Simulation summary

- BeSiAs2 (Pmc21, #26): r²SCAN net moment 0.00 μB/atom
- Co2SiO4 (Fd-3m): r2SCAN+U net moment 0.86 μB/atom